Calculated properties

r²SCAN+rVV10 predicts that a neutral yttrium antisite on the sodium site in CoNaO6WY (space group P2_1, #4) (40-atom simulation cell, with respect to the elemental phases) (remark: doubtful: it includes the strain energy of another functional's geometry) has a formation energy E_f of -2.54 eV.